Calculations on LiIr3 (Imm2) with r2SCAN yield a ρ of 17.83 g/cm³ and a DOS(E_F) of 0.64 per eV per atom.

Calculations on gallium monochloride (C2/m) with r2SCAN+rVV10 yield a formation energy per atom of -0.90 eV per atom.

Calculations on HfLa₂O₅ (C2/c) with PBE yield a ρ of 7.20 g/cm³, an energy relative to competing phases of 48 meV atom⁻¹ and an atomization energy per atom of 7.26 eV per atom.

With PBE, we obtain for Heusler SnMnCu₂ a computed energy gap of 0.00 eV.

With r2SCAN, we obtain for AuGa2 (Fm-3m) a c44 of 26.25 GPa, a polarization-averaged intraband plasma energy of 7.727 eV, a mean ρ_0 × λ over crystal directions of 10.51 10⁻¹⁶ Ω m², a ν_H of 0.399, a polycrystalline longitudinal sound velocity of 3.345 km s⁻¹ and a S-wave velocity of the polycrystalline material of 1.370 km s⁻¹.

With revTPSS, we obtain for ordered Ge₀.₂₅Si₀.₇₅ (P3m1) a computed energy gap of 0.34 eV.

With r2SCAN+D4, we obtain for GaGeI₃Br₂ (P-1) (spin-unpolarized) a ρ of 4.32 g/cm³.

Calculations on Ca3SbCl3 (Pm-3m) with LDA yield an average electron effective mass of 0.37 m_e.

Calculations on AlScYN₃ (P3m1) ((0001) biaxial strain, ε = -1%) with PW91 yield an energy relative to the unstrained structure of 3.412 meV atom⁻¹ and an avg. in-plane stress (+ = tension) of -4.630 GPa.

With r2SCAN, we obtain for ScMgS₂ (R-3m) a computed energy gap of 0.00 eV.

Calculations on LiCo6O7 (P1) with r2SCAN+U yield a computed energy gap of 1.02 eV.

With LDA, we obtain for a sheet of MoTe2 a computed E_g^dir of 1.167 eV.

Calculations on GePoO₄ (I4₁/amd) with r2SCAN+D4 yield a volume per atom of 13.2 Å3/atom.

With r2SCAN, we obtain for TiCuS₂ (P-3m1) a (ρλ)_ab of 9.194 10⁻¹⁶ Ω m² and a bulk resistivity × MFP, c direction of 41.46 10⁻¹⁶ Ω m².

Calculations on Fe₁₃K₄O₂₁ (C2/m) with r2SCAN+U yield a ρ of 4.22 g/cm³.

With r2SCAN+rVV10, we obtain for NbTeSCl₂ (Cm) a computed energy gap of 0.92 eV.

Calculations on Nb₂CSe₂ (R-3m) with r2SCAN+rVV10 yield a volume per atom of 17.5 Å3/atom.

Calculations on AlNaS₂ (P-3m1) with r2SCAN yield a ρ of 2.64 g/cm³, an energy relative to competing phases of 48 meV atom⁻¹ and an atomization energy per atom of 4.02 eV per atom.

With rev-vdW-DF2, we obtain for a 2D form of tungsten dibromide dioxide (Pmma) (2-layer slab) an energy of cleavage of 0.11 J/m².

With r2SCAN+rVV10, we obtain for AuBaBr (P-3m1) a magnetic moment per atom of 0.00 μ_B/atom.

With PBEsol+DMFT at 600 K, paramagnetic, we obtain for CoBiF₆ (P4₂/mcm) (double counting: following, kelvin: 600) a paramagnetic DMFT band gap of 3.5 eV, a largest long-lived local moment along one axis in paramagnetic DMFT of 3.8 μ_B and a largest DMFT instantaneous on-site magnetic moment (z component) of 3.83 μ_B.

Calculations on ordered Ta₀.₅Nb₀.₅B (P-6m2) with PBEsol yield a lowest q = 0 optical phonon frequency ν_opt (minus sign if imaginary) of 182.1 cm-1.

With r2SCAN, we obtain for B2 RuV (Pm-3m) (+1.8% shear, axes [001] and [110]) a mean nearest-neighbor separation of 2.564 Å, a distance from ruthenium to the closest atom in its first coordination shell of 2.564 Å and a longest Ru–neighbour distance in the first coordination sphere of 2.608 Å.

Calculations on Ga₂Pt₄RhSi (Pbam) with PBE yield a B_0 of 176 GPa.